Simulation summary

Ba2Ca3Bi4 (space group P21/c) was studied in HSE06 with spin–orbit coupling, where its thermopower S (undoped, T = 300 K) equals 66 μV/K, its thermopower S (undoped, T = 600 K) equals 157 μV/K and its thermopower S (undoped, T = 900 K) equals 139 μV/K. Within HSE06 with spin–orbit coupling, ZnBeSi₂As₄ (space group I-4, tetragonal) is found to have a thermoelectric power of the undoped crystal parallel to the a axis at 900 K of -103 μV/K and an undoped c-axis Seebeck coefficient at 900 K of -102 μV/K. GaInZn₄O₇ (space group P6₃/mmc, hexagonal) was studied in r²SCAN with spin–orbit coupling, where its thermoelectric power of the undoped crystal parallel to the a axis at 900 K equals -649 μV/K. Within r²SCAN with spin–orbit coupling, In2GeS (space group I-42d) (remark: The undoped crystal's own electrons and holes change the coefficient by 10 μV/K or more up to 10¹⁹ per cm³ at 600 K and up to 10²⁰ at 900 K, and the second set's often at heavier doping and lower temperature too. Those values, of which some even have their sign reversed, hang on the gap, and on giving electrons and holes the same relaxation time. r2SCAN usually makes a gap too narrow. HSE06 gives these bands a gap of 0.70 eV) is found to have a thermopower S (undoped, T = 300 K) of -530 μV/K, a thermopower S (undoped, T = 600 K) of -232 μV/K and a thermopower S (undoped, T = 900 K) of -152 μV/K. layered NbLiO₂ was studied in r²SCAN with spin–orbit coupling, where its thermoelectric power of the undoped crystal parallel to the a axis at 900 K equals 552 μV/K. HgCu₂O₄ (space group I4₁/a, tetragonal) was studied in HSE06 with spin–orbit coupling, where its thermopower S (undoped, T = 900 K) equals -643 μV/K. Y₂GeNbN₅ (space group Cmc2₁, orthorhombic) was studied in r²SCAN with spin–orbit coupling (remark: The undoped crystal's own electrons and holes change the coefficient by 10 μV/K or more up to 10¹⁸ per cm³ at 600 K and up to 10¹⁹ at 900 K, and the second set's often at heavier doping and lower temperature too. Those values, of which some even have their sign reversed, hang on the gap, and on giving electrons and holes the same relaxation time. r2SCAN usually makes a gap too narrow. HSE06 gives these bands a gap of 1.09 eV), where its thermopower S (undoped, T = 300 K) equals -336 μV/K, its thermopower S (undoped, T = 600 K) equals -211 μV/K and its thermopower S (undoped, T = 900 K) equals -178 μV/K. Within r²SCAN with spin–orbit coupling, CdSbP (space group C2, monoclinic) (remark: The undoped crystal's own electrons and holes change the coefficient by 10 μV/K or more up to 10¹⁸ per cm³ at 600 K and up to 10¹⁹ at 900 K, and the second set's often at heavier doping and lower temperature too. Those values hang on the gap, and on giving electrons and holes the same relaxation time. r2SCAN usually makes a gap too narrow. HSE06 gives these bands a gap of 0.69 eV) is found to have an intrinsic S at T = 300 K along the principal axis with the smallest σ of -791 μV/K, an intrinsic S at T = 600 K along the principal axis with the smallest σ of -438 μV/K and an intrinsic S at T = 900 K along the principal axis with the smallest σ of -298 μV/K. Within HSE06 with spin–orbit coupling, Bi₂S₃ (space group R-3m, rhombohedral) is found to have a thermoelectric power of the undoped crystal parallel to the a axis at 300 K of -600 μV/K, a thermoelectric power of the undoped crystal parallel to the a axis at 600 K of -300 μV/K, a thermoelectric power of the undoped crystal parallel to the a axis at 900 K of -212 μV/K, an undoped c-axis Seebeck coefficient at 600 K of 341 μV/K and an undoped c-axis Seebeck coefficient at 900 K of 401 μV/K. Within HSE06 with spin–orbit coupling, CuBiOTe (space group P4/nmm, tetragonal) is found to have a thermopower S (undoped, T = 300 K) of -62 μV/K, a thermopower S (undoped, T = 600 K) of -52 μV/K and a thermopower S (undoped, T = 900 K) of -44 μV/K. Within r²SCAN with spin–orbit coupling, Cd₂K₂O₃ (space group P2₁/c, monoclinic) (remark: The undoped crystal's own electrons and holes change the coefficient by 10 μV/K or more up to 10¹⁸ per cm³ at 900 K, and the second set's often at heavier doping and lower temperature too. Those values hang on the gap, and on giving electrons and holes the same relaxation time. r2SCAN usually makes a gap too narrow. HSE06 gives these bands a gap of 1.93 eV) is found to have a thermopower S (undoped, T = 600 K) of -745 μV/K and a thermopower S (undoped, T = 900 K) of -536 μV/K. Within HSE06 with spin–orbit coupling, ordered CdTe₀.₇₅Se₀.₂₅ (space group Pmm2, orthorhombic) is found to have a thermoelectric power of the undoped crystal parallel to the a axis at 600 K of -518 μV/K, a thermoelectric power of the undoped crystal parallel to the a axis at 900 K of -353 μV/K, an intrinsic Seebeck coefficient along the b axis at 600 K of -823 μV/K, an intrinsic Seebeck coefficient along the b axis at 900 K of -544 μV/K, an undoped c-axis Seebeck coefficient at 600 K of -725 μV/K and an undoped c-axis Seebeck coefficient at 900 K of -472 μV/K.